Simulation summary

VMo (P4/nmm) was studied in DFT-PBE, where its net magnetisation per formula unit equals 0.00 μ_B. Zn2Sn2Sb3N (C2, monoclinic) was studied in r2SCAN+rVV10, where its magnetic moment per formula unit equals 0.00 μB. Within TM, NbVBr6 (Fm-3m, cubic) (remark: another spin order may be lower) is found to have a magnetic moment of 2.0 μB/formula unit. caesium lead triiodide (CsPbI3) (P2_1/m, monoclinic) was studied in r2SCAN+rVV10, where its net magnetic moment equals 0.00 μB/formula unit.